{"formula": "HfPbSi2CGe3", "sg": "Cm", "xc": "PBEsol", "unit-cell volume [Å³]": 324.9, "number of atoms in the cell": 16}
{"formula": "Ba1 Br1 I1", "sg": "#129", "xc": "PET-OMat-S (machine-learned potential)", "unit-cell volume (6 atoms) [Å³]": 240.7}
{"formula": "S4 Sn1 Zr1", "sg": "#164", "xc": "LDA", "unit-cell volume [Å³]": 126.8, "number of formula units Z": 1}
{"formula": "Cd5 Te6 Zn1", "sg": "#156", "xc": "Stillinger-Weber (force field)", "unit-cell volume [Å³]": 395.2, "number of atoms in the cell": 12}
{"formula": "Al3CuS3Te2", "sg": "P-62m", "xc": "PET-OMAD-S (machine-learned potential)", "unit-cell volume (Z = 1) [Å³]": 244.4}
{"formula": "Li3 Te1", "sg": "#221", "xc": "optB86b-vdW", "unit-cell volume (Z = 1) [Å³]": 73.27}
{"formula": "La2Tc2O7", "sg": "Fd-3m", "xc": "r2SCAN", "unit-cell volume (88 atoms) [Å³]": 1176}
{"formula": "Hg1 K2 S3 Se1 Si1", "sg": "#8", "xc": "PBEsol+D3", "unit-cell volume (16 atoms) [Å³]": 405.7}
{"formula": "La4 O7 Pd1", "sg": "#12", "xc": "PBEsol", "unit-cell volume [Å³]": 362.5, "number of formula units Z": 2}
{"formula": "Br5 Cl1 Rb2 Sn1", "sg": "#8", "xc": "vdW-DF3-opt2", "unit-cell volume (Z = 2) [Å³]": 582.8}
{"formula": "LaMoN3", "sg": "Ama2", "xc": "PBEsol", "unit-cell volume [Å³]": 318.6, "number of formula units Z": 4}
{"formula": "Na1 Ni2 Se2", "sg": "#164", "xc": "r2SCAN", "unit-cell volume (Z = 1) [Å³]": 91.25, "volume per atom [Å³]": 18.25}
{"formula": "Ca2NiP", "sg": "Amm2", "xc": "mBEEF", "unit-cell volume (8 atoms) [Å³]": 177.7}
{"formula": "La1 Pt1", "sg": "#63", "xc": "PBEsol", "unit-cell volume (8 atoms) [Å³]": 194.5, "volume per atom [Å³]": 24.31}
{"formula": "InAlSn4P2", "sg": "P-6m2", "xc": "PBEsol", "unit-cell volume [Å³]": 187.1, "number of formula units Z": 1}
{"formula": "Fe3 Si2", "sg": "#166", "xc": "MACE-MPA-0 (machine-learned potential)", "unit-cell volume (hexagonal axes) [Å³]": 369.9, "number of atoms in the cell": 30}
{"formula": "Ru3 Si2 Ta1", "sg": "#123", "xc": "PBEsol", "unit-cell volume [Å³]": 79.93, "number of atoms in the cell": 6, "volume per atom [Å³]": 13.32}
{"formula": "Au2 Pt1 Zn3", "sg": "#123", "xc": "PET-MAD-S 1.6 (machine-learned potential)", "unit-cell volume (Z = 1) [Å³]": 90.98}
{"formula": "Ba2 O6 Ti1 Zr1", "sg": "#123", "xc": "r2SCAN", "unit-cell volume (10 atoms) [Å³]": 137.8, "volume per atom [Å³]": 13.78}
{"formula": "Ge3 Hf3 N8", "sg": "#146", "xc": "PBE", "unit-cell volume (hexagonal axes, Z = 3) [Å³]": 575.9}
{"formula": "As4 Hg1 Mg4 Zn1", "sg": "#156", "xc": "HSE06", "unit-cell volume [Å³]": 208.7, "number of atoms in the cell": 10}
{"formula": "Ge5 Si1", "sg": "#44", "xc": "GFN1-xTB (tight binding)", "unit-cell volume [Å³]": 287.3, "number of formula units Z": 2, "volume per atom [Å³]": 23.94}
{"formula": "Ag4 Ca1 Pd1", "sg": "#216", "xc": "r2SCAN+SOC", "unit-cell volume [Å³]": 460.5, "number of atoms in the cell": 24}
{"formula": "CaDy14SnS24", "sg": "R3", "xc": "r2SCAN", "unit-cell volume (hexagonal axes, Z = 3) [Å³]": 3017}